When Pb₂TeSe (space group R-3m) is calculated with r²SCAN, the r²SCAN fraction of the positive part of CTE(300 K) compensated by modes with γ_i < 0 is 0.00 %.